Simulation summary

LDA predicts that intermetallic Mg$_2$LaPd$_2$ [Fmmm, orthorhombic] has a cell volume V of 406.2 Å³ and a number of atoms in the cell of 20.

optB88-vdW gives intermetallic WNi [Pmma, orthorhombic] a cell volume V of 53.40 Å³, a number of formula units Z of 2 and a volume per atom of 13.35 Å³.

GGA-PBEsol gives AuIn2 [Fm-3m] a cell volume V of 280.0 Å³ and a number of formula units Z of 4.

AM05 gives LaVO4 [P21/c] a cell volume V of 330.0 Å³, a number of atoms in the cell of 24 and a volume per atom of 13.75 Å³.